Calculations on Al₆TaCu (P4/mmm) with PBEsol yield a unit cell volume (8 atoms) of 121.8 Å³.